DFT results

| Formula | Space group | Method | Unit-cell volume (Z = 1) [Å³] |
|---|---|---|---|
| InNbS2 | No. 187 | GGA-PBE | 85.56 |